DFT results

Ta3W(PO4)6 in R3
functional: r2SCAN+U shifted to the HSE06 gap
computed absorption onset relative to the band gap: 0.06 eV
direct optical absorption onset E$_{onset}$ at 10 μm⁻¹: 4.34 eV
absorption coefficient at 589 nm from direct transitions: 0.073 per μm
limiting efficiency of a 0.5-micrometre-thick solar cell based on the direct absorption spectrum: 19.7 %

monoclinic C$_6$H$_5$O$_4$N$_3$ in P2$_1$/c
functional: r2SCAN+rVV10
formation energy from the elements: -0.1 eV atom⁻¹

orthorhombic Li$_2$CuAs in Cmcm
functional: r²SCAN
mean atomic volume: 16 Å3/atom

orthorhombic Y$_3$Cu$_{11}$ in Immm
functional: r²SCAN
ρλ figure of merit along the worst transport axis: 20.0 ×10⁻¹⁶ Ω m²

tetragonal barium titanate
functional: r²SCAN
electron occupation of the 5p subshell per barium atom: 5.9
occupied Ba 5p band centre relative to the VBM: -10.25 eV
electron occupation of the 3d subshell per titanium atom: 2.0
occupied Ti 3d band centre relative to the VBM: -3.06 eV
electron occupation of the 2p subshell per oxygen atom: 5.1
occupied O 2p band centre relative to the VBM: -2.18 eV

MgPd(110) [Pm-3m]/B$_6$O(10-11) [R-3m]
functional: r2SCAN+rVV10
minimum interfacial distance: 1.91 Å
dipole-induced potential shift at the interface: -1.27 eV

Pd3TeSe5 in R3
functional: r²SCAN
lowest ω$_{opt}$(Γ) (< 0 if imaginary): 95.20 cm-1

CrGeO4 in I41md, (110) surface, 6.6 Å film
functional: HSE06
net magnetic moment μ: 0.3 μB per atom

UCe₂Se₄ in I4̄2d
functional: r2SCAN+rVV10
plasma energy: 0.91 eV
r.m.s. Fermi speed: 1.04 ×10⁵ m/s
ρλ: 69.6 ×10⁻¹⁶ Ω m²
minimum unscreened plasma frequency: 0.79 eV
largest principal value of ω$_p$: 0.96 eV
electrical resistivity times electron mean free path (ρ·λ) for transport along the best axis: 62.6 ×10⁻¹⁶ Ω m²

monoclinic Fr$_2$Sn$_3$Te$_5$ in C2/m
functional: r2SCAN+rVV10
mean atomic volume: 42 Å3/atom

orthorhombic ScFeIr in Imma
functional: HSE06
computed VBM–CBM gap: 0.0 eV

D023 hafnium trialuminide
functional: PBEsol with spin–orbit coupling
intraband plasma frequency Ω$_p$: 4.5 eV
rms electron speed at E$_F$: 0.67 ×10⁶ m/s
logarithmic moment ω$_{ln}$ of the Eliashberg function: 22 meV
Allen–Dynes root-mean-square phonon frequency ω$_2$: 27 meV
EPC constant λ × second moment of the phonon energy ⟨ω²⟩: 160 meV²
phonon energy at 50% of the integrated e-ph coupling strength λ: 24 meV

NiSiO3 in R-3
functional: r²SCAN
bulk modulus B: 243 GPa

orthorhombic Pb$_4$As$_2$S$_6$ICl in Pmn2$_1$
functional: r2SCAN shifted to the HSE06 gap with spin–orbit coupling
computed absorption onset relative to the band gap: 0.12 eV
direct optical absorption onset E$_{onset}$ at 10 μm⁻¹: 2.74 eV
absorption coefficient at 589 nm from direct transitions: 0.00 per μm
limiting efficiency of a 0.5-micrometre-thick solar cell based on the direct absorption spectrum: 15.6 %

cubic TiRuRhAl in F-43m, absolute temperature 600 K
functional: r²SCAN
upper cut-off frequency enclosing 50% of the integrated spectral thermal conductivity κ(ω): 132 cm-1
upper cut-off frequency enclosing 90% of the integrated spectral thermal conductivity κ(ω): 245 cm-1

orthorhombic Ba$_3$WO$_5$Cl$_2$ in Cmcm
functional: r²SCAN
energy above the hull (EAH): 0.0 meV/atom
cohesive energy: 5.77 eV atom⁻¹
theoretical density: 5.35 g/cc
ΔH$_f$ (incl. SOC): -2.962 eV atom⁻¹

rhombohedral Ca$_2$LaTaO$_6$ in R-3
functional: HSE06
computed VBM–CBM gap: 5.3 eV

Na(110) [Im-3m]/Pt$_2$Te$_3$(0001) [R-3m]
functional: r2SCAN+rVV10
W$_{sep}$: 0.870 J m-2
minimum interfacial distance: 3.06 Å
work function of Na minus that of Pt$_2$Te$_3$: -1.75 eV

hexagonal SrZnSi in P6$_3$/mmc
functional: HSE06 with spin–orbit coupling
intrinsic carrier concentration at 300 K: 2e+20 cm⁻³
intrinsic carrier concentration at 600 K: 2.3e+20 cm⁻³
intrinsic carrier concentration at 900 K: 2.9e+20 cm⁻³

rhombohedral CaCrBr$_6$ in R-3
functional: r2SCAN+rVV10
DOS within ~0.2 eV of E$_F$: 0.587 states/eV per atom
spin polarisation of the electronic states near the Fermi level: 83.09 %
largest on-site spin moment: 2.802 μ_B

monoclinic Ba$_3$SrIn in C2/m
functional: r²SCAN
mean atomic volume: 53 Å3/atom

tetragonal Zr$_2$Pt$_9$Cu in P4/mmm
functional: r²SCAN
CIELAB lightness: 83
CIELAB a* (+ red, − green): -3
yellowness (b*): 2
metric chroma C*$_{ab}$: 3

rhombohedral Ti$_2$VMoC$_4$ in R3m
functional: SevenNet-l3i5 (machine-learned potential)
lowest ω$_{opt}$(Γ) (< 0 if imaginary): 49.82 cm-1

tetragonal MnPd$_9$Sn$_2$ in P4/mmm
functional: r²SCAN
elastic tensor component C$_{11}$: 202 GPa
elastic tensor component C$_{12}$: 148 GPa
elastic tensor component C$_{13}$: 144 GPa
elastic tensor component C$_{33}$: 202 GPa
elastic tensor component C$_{44}$: 74.0 GPa
elastic tensor component C$_{66}$: 72.6 GPa

monoclinic La$_2$Cl$_5$ in P2$_1$/m
functional: r2SCAN+rVV10
vib. free energy (50 K): 28 meV/atom
vib. free energy (100 K): 23 meV/atom
vib. free energy (200 K): 2 meV/atom
vib. free energy (298 K): -29 meV/atom
vib. free energy (600 K): -171 meV/atom
vib. free energy (1000 K): -418 meV/atom

Ag(111) [Fm-3m]/ScTaO$_4$(110) [P2/c], coincidence cell 2
functional: r2SCAN+rVV10
remark: this method failed a lab check: work of separation
W$_{sep}$: 0.590 J m-2

tetragonal LiFe$_2$CrRh$_2$O$_8$ in P4$_3$2$_1$2
functional: r2SCAN+U
bulk modulus B: 186 GPa

hexagonal YGaO$_3$ in P6$_3$cm
functional: r²SCAN
Kurtz–Perry effective second-harmonic generation coefficient d$_{KP}$: 0.47 pm/V
d$_{max}$ for E(2ω) ∥ E(ω): 0.76 pm/V
Miller δ: 0.019 pm/V

AlN in F-43m, at 6 GPa
functional: LAK
remark: doubtful
m$_h$* (harmonic average over directions): 0.725 m0

rhombohedral Mg$_3$HfNi$_8$ in R3m
functional: r²SCAN
DOS at E$_F$: 0.76 per eV per atom

InTe in Fm-3m, neutral Te vacancy, 32-atom cell, In-rich
functional: r²SCAN
formation enthalpy: 0.8 eV

Si(110) [Fd-3m]/AgAlS$_2$(110) [I-42d]
functional: r2SCAN+rVV10 with HSE06 band edges
E$_v$(Si) - E$_v$(AgAlS$_2$): 1.73 eV
E$_c$(Si) - E$_c$(AgAlS$_2$): -0.344 eV